We ran r2SCAN+SOC on free holes in Pb$_{5}$Zr$_{2}$Ti$_{3}$O$_{15}$ in #25 and found that its Seebeck coefficient at 900 K (doping 1e+18 per cm³) is 632 μV/K, its Seebeck coefficient at 900 K (doping 1e+19 per cm³) is 434 μV/K, its Seebeck coefficient at 900 K (doping 1e+20 per cm³) is 242 μV/K and its Seebeck coefficient at 900 K (doping 1e+21 per cm³) is 103 μV/K.
We ran r2SCAN+rVV10 on La$_{2}$(C$_{3}$H$_{2}$O$_{6}$)$_{3}$·6H$_{2}$O in #155 and found that its elastic constant (C11) is 58.3 GPa, its elastic constant (C12) is 40.1 GPa, its elastic constant (C13) is 29.1 GPa, its elastic constant (C33) is 40.9 GPa, its elastic constant (C44) is 21.5 GPa and its elastic constant (C14) is -5.4 GPa.
When Sc2TeSe2 in Immm is calculated with r2SCAN+rVV10 (remark: without LO-TO splitting), the highest zone-center phonon is 258 cm-1.
We ran DFT-HSE06 on Cd$_{4}$HgSTe$_{4}$(11$\bar{2}$0) surface in #160 (9.0-Å-thick slab) and found that its calculated band gap is 1.93 eV.
We ran DFT-r2SCAN on Li3PaPu3S8 in R-3m and found that its effective density of valence states at 300 K is 3.1e+20 per cm³, its distance to the next valence band of its spin is 0.58 eV and its distance to the valence top of the other spin is 2.31 eV.
When YMgSi$_{3}$ in #63 is calculated with DFT-r2SCAN, the mean Bader basin volume (Mg) is 6.5 Å³, the mean Bader basin volume (Y) is 15.8 Å³ and the mean Bader basin volume (Si) is 24.3 Å³.
We ran r2SCAN+rVV10 on Mg$_{5}$Sn$_{2}$ in #136 and found that its density is 3.51 g/cm³, its energy above competing phases is 162 meV/atom, its cohesive energy is 2.35 eV/atom and its states at Fermi level is 0.30 per eV per atom.
When V$_{3}$SBr$_{7}$ in #8 is calculated with r2SCAN+U+rVV10, the formation energy is -1.01 eV/atom.
We ran r2SCAN+rVV10 on LaRhSb in #194 and found that its mean Bader charge (La) is 1.59 e, its mean Bader charge (Rh) is -0.99 e and its mean Bader charge (Sb) is -0.60 e.
We ran r2SCAN+U on Cs$_{4}$Fe$_{2}$O$_{5}$ in #15 and found that its nearest neighbours (Fe–O) is 1.83 Å and its nearest neighbours (Cs–O) is 2.88 Å.
We ran PET-MAD-S 1.6 (machine-learned potential) on MoSiGe in P3212 (-0.75% biaxial strain in the (11-20) plane) and found that its energy relative to the unstrained cell is 2.145 meV/atom and its mean in-plane stress, positive in tension is -3.249 GPa.
When SnO in #31 (+4.5% shear, axes [100] and [001]) is calculated with HSE06+D3(BJ), the electron effective mass is 0.34 m_e.
We ran DFT-PBEsol on Zn$_{2}$GaAl$_{3}$O$_{8}$ in #166 (under biaxial strain of +1.2% in the (0001) plane) and found that its lowest optical phonon at the zone centre (negative if imaginary) is 174.9 cm⁻¹, its mean lattice thermal conductivity at 300 K is 21.70 W/(m K), its lattice thermal conductivity across the c axis at 300 K is 21.12 W/(m K), its lattice thermal conductivity along the c axis at 300 K is 22.85 W/(m K) and its mean lattice thermal conductivity at 300 K with a single isotope of each element is 22.16 W/(m K).
We ran r2SCAN+SOC on Co$_{5}$PdSe$_{8}$ in #216 and found that its orbital moments (spins along a, Pd) is 0.017 μB.
When $\mathrm{I_{Te}}$ in HfZrCTe in #186 (on 1 of 8 sublattice sites) is calculated with DFT-PBEsol (remark: doubtful), the substitution energy is 0.73 eV.
We ran DFT-PBEsol on Fe6PtNi2 in P-3m1 and found that its formation energy is 0.09 eV/atom.
We ran r2SCAN+U on neutral $\mathrm{Vac_{V}}$ in MgVO$_{2}$ in #227 (V-rich growth conditions) and found that its formation energy is 0.88 eV.
When WO2F in C2/c (at 300 K) is calculated with r2SCAN+U, the lattice thermal conductivity (a) is 11 W/(m K), the lattice thermal conductivity (b) is 13 W/(m K) and the lattice thermal conductivity (c) is 13 W/(m K).
We ran DFT-r2SCAN on FeIr$_{4}$Zn$_{2}$Ge in #123 and found that its volume is 13.6 Å³/atom.
We ran r2SCAN+U on NdNiB$_{5}$O$_{10}$ in #14 and found that its net moment without 4f moments is 2 μB per formula unit and its magnetisation without 4f moments is 0.15 T.
We ran r2SCAN+SOC on La$_{2}$CoSb$_{4}$ in #115 and found that its orbital moments (spins along a, La) is 0.000 μB and its orbital moments (spins along a, Co) is 0.106 μB.
When Sr$_{2}$Mg$_{2}$In$_{3}$ in #63 is calculated with DFT-r2SCAN, the unscreened plasma energy of free electrons is 3.19 eV, the least unscreened plasma energy over polarisations is 2.87 eV, the lowest plasmon is 10.59 eV, the sunlight absorbed by an opaque piece is 42 %, the daylight through a 10 nm film is 19 % and the width of hyperbolic range is 0.00 eV.
We ran DFT-r2SCAN on K$_{2}$PdCd$_{2}$Cl$_{8}$ in #12 (remark: doubtful) and found that its electron effective mass is 3.31 m_e.
When CaMgSeS in #38 (uniaxially strained by -1.2% along [010]) is calculated with DFT-PBEsol, the energy relative to the unstrained cell is 0.664 meV/atom and the uniaxial stress, positive in tension is -0.763 GPa.